Calculated properties

Task: estimate the GGA-PBEsol result for WMo2 [I4/mmm].
Answer: volume of the unit cell (Z = 2) 92.70 Å³ and volume per atom 15.45 Å³

Q: What does rev-vdW-DF2 give for V3SSe5 [Cm]?
A: The unit cell volume is 349.2 Å³, the number of formula units Z is 2 and the volume per atom is 19.40 Å³.

Task: estimate the rigid-ion Morse (force field) result for Sr2ZnO3 [Immm].
Answer: conventional cell volume (Z = 2) 172.3 Å³

Task: estimate the r²SCAN result for TiMoN2 [P4/mmm].
Answer: unit cell volume (Z = 1) 39.16 Å³

Q: What does r²SCAN give for In3Ga2NSb4 [Imm2]?
A: The unit cell volume (20 atoms) is 558.7 Å³ and the volume per atom is 27.94 Å³.

Q: What does r²SCAN give for Rb5NaC2O6F2 [Pm]?
A: The conventional cell volume is 289.4 Å³ and the number of formula units Z is 1.

Q: What does r²SCANh give for monoclinic samarium(III) phosphate?
A: The unit cell volume (24 atoms) is 283.4 Å³.

Q: What does r²SCAN give for SrSnGeO5 [C2/c]?
A: The volume of the conventional unit cell (32 atoms) is 433.3 Å³ and the volume per atom is 13.54 Å³.

Task: estimate the MACE-MPA-0 (machine-learned potential) result for K2Cd2O3 [P21/c].
Answer: cell volume V (14 atoms) 269.6 Å³

Q: What does GGA-PBEsol give for Nb2CuC [P63/mmc]?
A: The conventional cell volume is 109.4 Å³ and the number of atoms in the cell is 8.

Q: What does PET-OMat-S (machine-learned potential) give for HfW2Sn [P21/m]?
A: The conventional cell volume (Z = 2) is 151.6 Å³.

Task: estimate the HSE result for CsKNb2O6 [Amm2].
Answer: unit cell volume 290.0 Å³ and number of formula units Z 2

Task: estimate the GGA-PBEsol result for GaAl3As4 [Pm].
Answer: cell volume (8 atoms) 182.9 Å³ and volume per atom 22.86 Å³

Task: estimate the r²SCAN result for SrCaTi2O6 [Imm2].
Answer: unit-cell volume 232.7 Å³ and number of atoms in the cell 20

Task: estimate the r²SCAN result for Ba2WTeO8 [I-4].
Answer: volume of the unit cell (Z = 2) 406.1 Å³ and volume per atom 16.92 Å³

Task: estimate the GGA-PBEsol result for inverse Heusler Fe2NiGa.
Answer: volume of the unit cell 181.9 Å³, number of atoms in the cell 16 and volume per atom 11.37 Å³

Q: What does DFT-LDA give for Sb6O8S [R-3]?
A: The cell volume (hexagonal axes) is 748.7 Å³ and the number of formula units Z is 3.

Q: What does r²SCAN give for Ni9Sn2Te2 [I4mm]?
A: The unit-cell volume is 371.8 Å³ and the number of atoms in the cell is 26.

Q: What does SCAN+rVV10 give for K2ScCl5 [P4/mmm]?
A: The unit cell volume is 239.1 Å³ and the number of atoms in the cell is 8.

Task: estimate the DFT-LDA result for In7GaAs8 [Pm].
Answer: volume of the unit cell 428.8 Å³ and number of formula units Z 1

Task: estimate the r²SCAN result for Fe2InB2 [Cmmm] (remark: not the ground state).
Answer: unit cell volume (10 atoms) 103.7 Å³

Task: estimate the r²SCAN result for K2NaLaSb2 [P-4m2].
Answer: cell volume (6 atoms) 233.5 Å³

Q: What does r²SCAN+rVV10 give for K2LiBiCl6 [P21/c]?
A: The volume of the unit cell is 528.4 Å³ and the number of formula units Z is 2.

Task: estimate the r²SCAN result for Ti2InN MAX phase.
Answer: unit cell volume 115.2 Å³, number of formula units Z 2 and volume per atom 14.40 Å³